DFT results

| formula | symmetry | theory | remark | result |
|---|---|---|---|---|
| SrHg2Ga2 | P4/nmm | PBEsol | - | unit cell volume 231.9 Å³; number of atoms in the cell 10 |
| monoclinic Li₅Ag₅Sc₆In₄O₂₀ | C2/m | r2SCAN | - | unit cell volume 981.6 Å³; number of atoms in the cell 80; volume per atom 12.27 Å³ |
| trigonal Mn₆N | P3̄1m | r²SCAN+rVV10 | - | unit cell volume 68.16 Å³; number of atoms in the cell 7; volume per atom 9.736 Å³ |
| SnSiO4 | Cmcm | HSE06 | - | unit cell volume (24 atoms) 283.2 Å³ |
| tetragonal Bi₂Sb₄O₈BrCl | I4/mmm | r2SCAN | - | unit cell volume 533.9 Å³; number of formula units Z 2 |
| orthorhombic NiCu₆ | Fmmm | MACE-MPA-0 (machine-learned potential) | - | unit cell volume (Z = 4) 333.2 Å³ |
| trigonal Pb₂CdSe₂Te | P3̄m1 | PBEsol | - | unit cell volume 166.5 Å³; number of atoms in the cell 6 |
| trigonal BaMg₅P₄ | P3̄m1 | r²SCAN+SOC | - | unit cell volume (Z = 1) 221.9 Å³; volume per atom 22.19 Å³ |
| LiNbO3 | C2/m | PBEsol | - | unit cell volume (20 atoms) 237.9 Å³ |
| monoclinic ZnSiO₃ | C2/m | rigid-ion Morse (force field) | doubtful: it relaxed to a cell whose proportions differ from the given one's by over 8% | unit cell volume 215.6 Å³; number of formula units Z 4 |
| tetragonal RbKSiF₆ | P4/nmm | r2SCAN | - | unit cell volume (18 atoms) 277.9 Å³ |
| hexagonal Y₂Ge | P6̄2m | r2SCAN | - | unit cell volume 232.6 Å³; number of atoms in the cell 9; volume per atom 25.84 Å³ |